First-principles data

## NaAlSi (P6$_3$/mmc)
vdW-DF results
cell volume: 146.9 Å³
number of atoms in the cell: 6
volume per atom: 24.48 Å³

## AuSiP (R3m)
r2SCAN+rVV10 results
cell volume (hexagonal axes, 9 atoms): 180.5 Å³